DFT results

crystal  space group  case  method  remark  result  measured
Ni3Fe  Pmmn  -1% biaxial strain in the (001) plane  PBEsol  -  density of states N(E) averaged over approximately E<sub>F</sub> ± 0.2 eV 0.847 states/eV per atom; spin polarization P close to the Fermi level -58.80 %; largest local spin magnetic moment μ<sub>spin</sub> 2.696 Bohr magnetons; energy relative to the unstrained structure 2.444 meV/atom; average in-plane normal stress (+ tensile, − compressive) -4.092 GPa  unstrained Ni3Fe (Cu3Au type, Pm-3m): ordered moment = 2.97 μB (for Fe, ordered, neutron diffraction)
Ba<sub>4</sub>Hg<sub>3</sub>Tl  I4/mmm, tetragonal  -  r²SCAN  -  wavelength of the dip in R(λ) 390 nm; reflectance at the dip 49 %  -
hexagonal Tm5ZrMnCo9Si2  P6_3mc  -  PBEsol+DMFT at 600 K with a fixed double counting  4f levels left out  minimum of the magnetic-ion character at the VBM and at the CBM (DMFT, 0 if gapless or if the gap is set by a wide band) 0.00 %  -
Ba<sub>2</sub>IrGa  R3m, rhombohedral  -  r2SCAN+rVV10  -  mean atoms-in-molecules (AIM) charge on Ba 0.82 e; mean atoms-in-molecules (AIM) charge on Ir -1.62 e; mean atoms-in-molecules (AIM) charge on Ga -0.02 e  -
Pm-3m AuZn(110) on I41/amd HfSiO4(101)  -  -  r2SCAN+rVV10  this method failed a lab check: work of separation  work of separation 1.18 J m⁻²  -
Tl2HgSnTe4  I-42m  -  r2SCAN and r2SCAN+rVV10  -  static dielectric constant κ 32  -
V2Te2O7F2  P-1  -  r2SCAN+U+rVV10  -  1D u<sub>rms</sub>(V) at 298 K 0.094 Å; 1D u<sub>rms</sub>(Te) at 298 K 0.100 Å; 1D u<sub>rms</sub>(O) at 298 K 0.124 Å; 1D u<sub>rms</sub>(F) at 298 K 0.113 Å  -
K<sub>2</sub>MoO<sub>3</sub>S  C2/m, monoclinic  neutral sulfur vacancy (V<sub>S</sub>), 28-atom simulation cell  PBEsol+DMFT  -  largest lasting magnetic moment of any d shell in the paramagnetic regime 0.052 Bohr magnetons; largest instantaneous d-shell moment m<sub>inst</sub> 1.478 Bohr magnetons  -
CuSnAs<sub>2</sub>  Pmn2<sub>1</sub>, orthorhombic  -  r²SCAN  -  color coordinate L* 67; CIELAB red-green coordinate a* 3; CIELAB yellow-blue coordinate b* 1; metric chroma C*<sub>ab</sub> 3  -
Sr<sub>3</sub>LuBi<sub>3</sub>  R3c, rhombohedral  -  r2SCAN+rVV10  -  BTE-calculated LTC along the a axis at 300 K using r2SCAN 1.06 W m-1 K-1; component of the lattice thermal conductivity tensor along b at 300 K (DFT-r2SCAN, BTE) 1.06 W m-1 K-1; phonon thermal conductivity along the c axis at 300 K from r2SCAN Boltzmann transport calculations 1.25 W m-1 K-1; Λ<sub>50</sub> at 300 K (phonon BTE, r2SCAN) 19.3 nm; isotopically pure average lattice thermal conductivity at 300 K (r2SCAN, BTE) 1.13 W m-1 K-1; r2SCAN BTE 4ph share of heat-carrying phonon scattering at T = 300 K 6.8 %  -
CaZnSn  P63/mmc  electrons  HSE06+SOC  -  thermoelectric power at 300 K and a carrier density of 1e+18 cm⁻³ -34 uV/K; thermoelectric power at 300 K and a carrier density of 1e+19 cm⁻³ -34 uV/K; thermoelectric power at 300 K and a carrier density of 1e+20 cm⁻³ -38 uV/K; thermoelectric power at 300 K and a carrier density of 1e+21 cm⁻³ -43 uV/K  -
Co3MnSe4  P-43m  -  r²SCAN  -  calculated minimum direct band gap 0.54 eV  -